DFT results

Crystal; Symmetry; Case; Method; Remark; Result; lab value
orthorhombic Rb2CuVS4; Fddd; -; r2SCAN+SOC; The undoped crystal's own electrons and holes change the coefficient by 10 μV/K or more up to 10¹⁸ per cm³ at 900 K, and the second set's often at heavier doping and lower temperature too. Those values hang on the gap, and on giving electrons and holes the same relaxation time. r2SCAN usually makes a gap too narrow; "Sa (undoped, 900 K) 472 uV/K; undoped b-axis Seebeck coefficient at 900 K -305 uV/K"; -
monoclinic La3Ru2Ge4; C2/m; -; DFT (r2SCAN); -; "La-5d N(EF) per eV per La atom 0.55; La-4f N(EF) per eV per La atom 0.082; Ru-4d N(EF) per eV per Ru atom 0.77; Ge-4s N(EF) per eV per Ge atom 0.032; Ge-4p N(EF) per eV per Ge atom 0.27"; -
rhombohedral Sr4PtO6; R-3c; -; GW (G0W0@r2SCAN); -; calculated VBM–CBM gap 4.46 eV; -
orthorhombic Y2NiC4; Ibam; -; DFT (r2SCAN); -; "Y-4d N(EF) per eV per Y atom 0.26; Ni-3d N(EF) per eV per Ni atom 0.31; C-2p N(EF) per eV per C atom 0.12"; -
trigonal Nb2C; P-3m1; -; DFT (r2SCAN); -; bulk resistivity at room temperature 23.0 μΩ·cm; Nb2C (hcp, P63/mmc): resistivity = 65 μΩ cm (298 K)
monoclinic Fe3Co2Ni7; C2; -; DFT (LDA); -; "DOS within ~0.4 eV of EF 1.006 states/eV per atom; spin polarization ratio near the Fermi energy -38.68 %; maximum local spin moment 2.644 μB"; -
monoclinic SnTeSe; C2/m; T/K = 300; r2SCAN+rVV10; -; "ω at 50% κph accumulation (100 nm grains) 54 cm⁻¹; ω at 90% κph accumulation (100 nm grains) 98 cm⁻¹"; -
EuY2Si3O10; P-1; -; DFT (r2SCAN); -; net magnetic moment μ 0.44 μ_B/atom; -
InGa3P4; Pm; -; CHGNet 0.3.0+D3(BJ) (machine-learned potential); -; atomic volume 21.1 Å3/atom; -
monoclinic Ba8Au2Si; Cm; -; DFT (r2SCAN); -; formation enthalpy -0.35 eV atom⁻¹; -
Y2Mo4O15; P21/c; (010) surface, ending in O over O, O, Mo, O and O; DFT (r2SCAN); -; outward relaxation of surface O atoms relative to the slab center 0.27 Å; -
F-43m AlSb(111)B on P63/mmc Al5C3N(0001); -; -; r2SCAN+rVV10 with HSE06 band edges; -; "valence band step from Al5C3N to AlSb 1.86 eV; conduction band step from Al5C3N to AlSb 1.11 eV"; -
rock-salt CsBr; Fm-3m; electrons; HSE06+SOC; -; peak τ-scaled power factor σS²/τ at 900 K under the constraint abs(S) ≥ 100 μV K⁻¹ 14 ×10¹⁰ W/(m K² s); -
P-4m2 CdZnTe2(100) [zincblende (110)] on Pm-3m LaAlO3(110); -; -; r2SCAN+rVV10; -; "work of separation per unit area 0.526 J/m²; shortest distance across the interface 1.91 Å; interfacial dipole shift 0.735 eV"; -
Ca2HgP2; I4/mmm; -; BLYP; -; electron band mass 0.61 m₀; -
tetragonal HfSn2SiO8; I-4m2; -; DFT-PBEsol; -; "lowest q = 0 optical phonon frequency ν_opt (minus sign if imaginary) 91.21 cm⁻¹; one-third of the trace of the high-frequency dielectric tensor 4.498; mean κ_lat (T = 300 K) 2.568 W m-1 K-1; lattice thermal conductivity perpendicular to the c axis at 300 K 2.628 W m-1 K-1; phonon thermal conductivity along the c-axis at 300 K 2.448 W m-1 K-1; orientation-averaged phonon thermal conductivity at 300 K for isotopically pure material 2.574 W m-1 K-1"; -
tetragonal Rh4PdAl5; P4/mmm; -; DFT (r2SCAN); -; bulk modulus 204 GPa; -
tetragonal K2UO4; I4/mmm; -; DFT (r2SCAN); -; "shear modulus of elasticity 30.7 GPa; Young's modulus E 79.8 GPa; Poisson's ratio σ 0.30; calculated density 5.08 g/cm³; bulk modulus 64.6 GPa; universal anisotropic index 2.0"; -
tetragonal K2Y4Sn2S11; P4/ncc; -; r2SCAN+rVV10; -; formation enthalpy -1.71 eV atom⁻¹; -
Pmn21 Ag3PS4(100) on Cmcm SnSe(010); -; -; r2SCAN+rVV10; -; "work of separation per unit area 0.43 J/m²; shortest distance across the interface 2.67 Å; interfacial dipole shift 0.65 eV"; -
Sr2MgPuO6; P21/c; -; DFT (r2SCAN); -; electron band mass 17.00 m₀; -
orthorhombic Sr2ZnP2; Ibam; carbon-for-phosphorus substitution; r2SCAN+rVV10 with HSE06 band edges; -; "zero-phonon line (ZPL) for hole capture at q = -1 0.80 eV; reorganization energy for hole capture by the q = -1 defect 0.34 eV; average vibrational quantum for hole capture by a center of charge -1 24 meV; Huang–Rhys factor S (lower bound, hole capture, q = -1) 13.8; classical activation energy for non-radiative capture of a hole by the defect with charge -1 0.16 eV; photoluminescence peak energy for radiative recombination of a valence-band hole with the defect in charge state -1 0.46 eV"; -
a-Hf24.6Al8.8La1.8O64.9; -; -; r2SCAN with HSE06's shift; a learned potential made the glass; "calculated optical band gap Eg from the Tauc plot 5.564 eV; refractive index at 633 nm 2.006"; -
FeTh2N4; I4/mmm; double counting: following, bands: pbesol, kelvin: 600; PBEsol+DMFT at 600 K; -; relative DMFT spectral weight of the magnetic ions at the poorer gap edge (taken as 0 for no gap or a gap set by a wide band) 0.00 %; -